First-principles data

r2SCAN run on monoclinic Ag1 Ba1 Ca1 F7 (#14) finished: elastic modulus c44 = 25.1 GPa, elastic modulus c55 = 19.5 GPa, elastic modulus c66 = 25.9 GPa, elastic modulus c15 = 2.1 GPa, elastic modulus c25 = -7.9 GPa, elastic modulus c35 = 2.7 GPa
r2SCAN+U run on triclinic O29 V12 (#2) finished: elastic modulus c45 = -0.1 GPa, elastic modulus c46 = -0.1 GPa, elastic modulus c56 = 0.7 GPa
r2SCAN+U run on CsCo(SO4)2 (P-1) finished: elastic modulus c45 = -1.6 GPa, elastic modulus c46 = 3.7 GPa, elastic modulus c56 = 2.9 GPa
r2SCAN+rVV10 run on C10H8MnN6O4S2 (P-1) finished: elastic modulus c24 = 0.0 GPa, elastic modulus c25 = -1.9 GPa, elastic modulus c26 = -4.3 GPa, elastic modulus c34 = -4.1 GPa, elastic modulus c35 = 4.1 GPa, elastic modulus c36 = -5.9 GPa
r2SCAN run on Sc6P5S (C2/m) finished: elastic modulus c46 = 16.6 GPa
r2SCAN run on WNi4Ru (Cmmm) finished: elastic modulus c11 = 386 GPa, elastic modulus c12 = 210 GPa, elastic modulus c13 = 205 GPa, elastic modulus c22 = 330 GPa, elastic modulus c23 = 211 GPa, elastic modulus c33 = 384 GPa
r2SCAN run on HfGe2O6 (C2/c) finished: elastic modulus c11 = 146 GPa, elastic modulus c12 = 73.1 GPa, elastic modulus c13 = 42.6 GPa, elastic modulus c22 = 160 GPa, elastic modulus c23 = 57.8 GPa, elastic modulus c33 = 162 GPa
r2SCAN run on orthorhombic Cu4 Ga4 Zr3 (#71) finished: elastic modulus c11 = 230 GPa, elastic modulus c12 = 109 GPa, elastic modulus c13 = 73.0 GPa, elastic modulus c22 = 201 GPa, elastic modulus c23 = 85.8 GPa, elastic modulus c33 = 251 GPa
r2SCAN run on monoclinic Ga1 Ge3 Zr4 (#6) finished: elastic modulus c46 = 2.3 GPa
r2SCAN+rVV10 run on monoclinic Nb1 S4 Sc1 (#12) finished: elastic modulus c44 = 49.5 GPa, elastic modulus c55 = 31.9 GPa, elastic modulus c66 = 19.7 GPa, elastic modulus c15 = -8.7 GPa, elastic modulus c25 = -5.6 GPa, elastic modulus c35 = -33.6 GPa
r2SCAN run on monoclinic Ir1 Ta1 Ti4 (#12) finished: elastic modulus c11 = 270 GPa, elastic modulus c12 = 125 GPa, elastic modulus c13 = 105 GPa, elastic modulus c22 = 239 GPa, elastic modulus c23 = 127 GPa, elastic modulus c33 = 248 GPa
r2SCAN run on Nb2Ga3 (Fdd2) finished: elastic modulus c11 = 271 GPa, elastic modulus c12 = 97.3 GPa, elastic modulus c13 = 110 GPa, elastic modulus c22 = 281 GPa, elastic modulus c23 = 108 GPa, elastic modulus c33 = 231 GPa
r2SCAN run on monoclinic Ag2 Rh1 Sr6 (#14) finished: elastic modulus c44 = 9.8 GPa, elastic modulus c55 = 6.8 GPa, elastic modulus c66 = 10.7 GPa, elastic modulus c15 = -1.1 GPa, elastic modulus c25 = 1.2 GPa, elastic modulus c35 = -2.0 GPa
r2SCAN+rVV10 run on C6H12Cl6N8O2P6 (P-1) finished: elastic modulus c44 = 4.8 GPa, elastic modulus c55 = 8.9 GPa, elastic modulus c66 = 3.8 GPa, elastic modulus c14 = -0.5 GPa, elastic modulus c15 = -0.7 GPa, elastic modulus c16 = 0.8 GPa
r2SCAN+rVV10 and r2SCAN run on orthorhombic O7 S1 Te2 (#31) finished: elastic modulus c44 = 27.5 GPa, elastic modulus c55 = 21.5 GPa, elastic modulus c66 = 29.4 GPa
r2SCAN run on La2Au4ZnGe3 (P-4m2) finished: elastic modulus c11 = 158 GPa, elastic modulus c12 = 54.7 GPa, elastic modulus c13 = 87.7 GPa, elastic modulus c33 = 138 GPa, elastic modulus c44 = 46.2 GPa, elastic modulus c66 = 30.7 GPa
r2SCAN run on Zr2Se3 (P-31c) finished: elastic modulus c11 = 119 GPa, elastic modulus c12 = 32.9 GPa, elastic modulus c13 = 49.1 GPa, elastic modulus c33 = 115 GPa, elastic modulus c44 = 53.8 GPa, elastic modulus c15 = 3.5 GPa
r2SCAN+U run on trigonal Ag1 Au1 F6 Ni1 (#163) finished: elastic modulus c11 = 100 GPa, elastic modulus c12 = 73.0 GPa, elastic modulus c13 = 46.3 GPa, elastic modulus c33 = 45.5 GPa, elastic modulus c44 = 17.5 GPa, elastic modulus c15 = 5.0 GPa
r2SCAN run on monoclinic Mo2 V7 (#12) finished: elastic modulus c44 = 20.3 GPa, elastic modulus c55 = 44.9 GPa, elastic modulus c66 = 25.2 GPa, elastic modulus c15 = 30.1 GPa, elastic modulus c25 = 0.3 GPa, elastic modulus c35 = -27.6 GPa
r2SCAN run on hexagonal Ge1 Te2 Ti6 (#189) finished: elastic modulus c11 = 174 GPa, elastic modulus c12 = 116 GPa, elastic modulus c13 = 80.8 GPa, elastic modulus c33 = 176 GPa, elastic modulus c44 = 55.1 GPa
r2SCAN+rVV10 run on Bi4As3Te (Pm) finished: elastic modulus c46 = 13.5 GPa
r2SCAN run on AuO (C2/c) finished: elastic modulus c11 = 168 GPa, elastic modulus c12 = 76.5 GPa, elastic modulus c13 = 93.1 GPa, elastic modulus c22 = 58.7 GPa, elastic modulus c23 = 63.9 GPa, elastic modulus c33 = 193 GPa
r2SCAN run on orthorhombic Co1 In1 Sn1 (#70) finished: elastic modulus c44 = 47.8 GPa, elastic modulus c55 = 59.8 GPa, elastic modulus c66 = 43.8 GPa
r2SCAN run on Sr2Pd2Al3 (C2/m) finished: elastic modulus c11 = 92.7 GPa, elastic modulus c12 = 39.1 GPa, elastic modulus c13 = 29.0 GPa, elastic modulus c22 = 121 GPa, elastic modulus c23 = 56.8 GPa, elastic modulus c33 = 127 GPa